Task: estimate the DFT (PBEsol) result for ordered Ga0.5Al0.5N [No. 160].
Answer: lattice constant a 3.138 Å, lattice constant c 15.37 Å, density 4.741 g/cm³, mean distance to the nearest neighbour 1.905 Å, shortest distance from Al to its first shell of neighbours 1.889 Å and longest distance from Al to its first shell of neighbours 1.908 Å